{"compound": "CaRu4P3 (calcium ruthenium phosphide)", "space_group": "P4/mmm, tetragonal", "method": "DFT-r2SCAN", "remark": "metallic, and in good metals electrons carry most of the heat", "Pugh ratio (K/G)": 1.54, "speed of longitudinal sound waves [km/s]": 5.19, "v_t [km/s]": 3.06, "Debye sound velocity v_D [km/s]": 3.39, "Debye temperature [K]": 406, "κ_min [W/m·K]": 1.0}